MoF3 [C2/m, monoclinic] by r2SCAN+rVV10 => unit cell volume (16 atoms) 183.4 Å³
In2Te5 [I4/m, tetragonal] by RPBE => cell volume V (14 atoms) 580.6 Å³
MoFe2B4 [Immm, orthorhombic] by DFT (PBEsol) => volume of the unit cell 113.1 Å³, number of atoms in the cell 14
NiRh2Al3 [P4/mmm, tetragonal] by DFT (r2SCAN) => cell volume (6 atoms) 76.50 Å³, volume per atom 12.75 Å³
LiScPdGe [F-43m] by DFT (r2SCAN) => cell volume V 244.7 Å³, number of formula units Z 4
CsS3 [P-1, triclinic] by r2SCAN+rVV10 => unit cell volume 503.4 Å³, number of atoms in the cell 16, volume per atom 31.46 Å³
Pd2Ge3 [Pnma, orthorhombic] by DFT (r2SCAN) => volume of the unit cell 344.6 Å³, number of atoms in the cell 20
Mn6ZnGaC2 [P4/mmm, tetragonal] by MACE-MPA-0 (machine-learned potential) => cell volume V (Z = 1) 115.6 Å³
Ba5ZnIn2 [Pbam] by DFT (r2SCAN) => unit cell volume (Z = 2) 667.2 Å³
beta-ReO2 by DFT (r2SCAN) => volume of the unit cell (Z = 4) 124.8 Å³, volume per atom 10.40 Å³
Li2Ca(CO3)2 [R-3, rhombohedral] by r2SCAN+rVV10 => unit cell volume (hexagonal axes, Z = 3) 342.9 Å³
Ag2Co3 [I4/mmm, tetragonal] by PET-OMat-S (machine-learned potential) => unit cell volume 137.4 Å³, number of formula units Z 2